Calculated properties

In1 Pd6 Sn1 (Fm-3m) by PET-OMat-S (machine-learned potential) → unit cell volume 526.8 Å³, number of atoms in the cell 32
Al1 Na1 S3 Se1 Zn2 (Cm) by optB88-vdW → unit cell volume 356.5 Å³, number of atoms in the cell 16, volume per atom 22.28 Å³
L21 Ni2MnIn by revPBE+D3 (remark: D3 may have made this false) → unit cell volume (16 atoms) 213.8 Å³
CaSc2Se3 (Immm) by DFT-PBEsol → unit cell volume (Z = 2) 253.4 Å³